Q: What does r²SCAN give for Ir3Mg2PdSn4 (P-4m2, tetragonal)?
A: The field gradient Vzz (Mg) is 1.75 ×10²¹ V/m², the field gradient's asymmetry (Mg) is 0.04, the quadrupole coupling size (Mg) is 8.40 MHz, the highest NQR line (Mg) is 2.52 MHz, the field gradient Vzz (Pd) is 9.68 ×10²¹ V/m² and the field gradient's asymmetry (Pd) is 0.00.

Task: estimate the r²SCAN result for Nb2Pd3Se8 (Pbam) (at 600 K).
Answer: median free path (heat carriers) 38 nm, median speed (heat carriers) 1.9 km/s and median lifetime (heat carriers) 17 ps